First-principles data

crystal & symmetry & system & method & remark & result \\
\hline
(1 0 1) NiGe4 surface & No. 125 & 7.6 Å film & DFT-LDA & doubtful & density of states within about 0.2 eV of the Fermi level 0.309 states/eV per atom \\
MgTa4Rh5 & No. 123 & - & r2SCAN meta-GGA & - & shear modulus 73.2 GPa; Young's modulus 196 GPa; Poisson ratio 0.34; density 13.5 g/cm³; hydrostatic bulk modulus 205 GPa; universal anisotropy index 0.39 \\
CrRu2Ir6 & No. 12 & - & r²SCAN+rVV10 & - & density of states within about 0.2 eV of the Fermi level 0.862 states/eV per atom \\
cubic TmIn3(100)/cubic LaS(100) & - & - & r²SCAN+rVV10 & - & work of separation 1.33 J/m²; shortest distance across 3.30 Å; contact potential 2.29 eV \\
Fr2Ga2Bi2O & No. 12 & - & r2SCAN meta-GGA & - & lowest optical phonon at the zone centre (negative if imaginary) 36.12 cm⁻¹ \\
AgHg2GaS4 & No. 121 & n-type conduction & r²SCAN + SOC & The undoped crystal's own electrons and holes change the coefficient by 10 μV/K or more up to 10¹⁸ per cm³ at 900 K, and the second set's often at heavier doping and lower temperature too. Those values hang on the gap, and on giving electrons and holes the same relaxation time. r2SCAN usually makes a gap too narrow. HSE06 gives these bands a gap of 1.20 eV & Seebeck coefficient at 600 K (doping 1e+18 per cm³) -285 μV/K; Seebeck coefficient at 600 K (doping 1e+19 per cm³) -126 μV/K; Seebeck coefficient at 600 K (doping 1e+20 per cm³) -45 μV/K \\
Sr10Si6F & I-42m & - & r2SCAN meta-GGA & - & electrons per atom (filled shells, Si 3p) 4.1; band centre from the Fermi level (filled shells, Si 3p) -1.21 eV; electrons per atom (filled shells, F 2p) 5.8; band centre from the Fermi level (filled shells, F 2p) -6.91 eV \\
C9H9Cl2N3O3S & P-1 & - & r²SCAN+rVV10 & - & electrons per atom (filled shells, N 2p) 3.5; band centre from the valence band top (filled shells, N 2p) -5.80 eV; electrons per atom (filled shells, S 3p) 1.4; band centre from the valence band top (filled shells, S 3p) -5.96 eV; electrons per atom (filled shells, Cl 3p) 5.0; band centre from the valence band top (filled shells, Cl 3p) -2.97 eV \\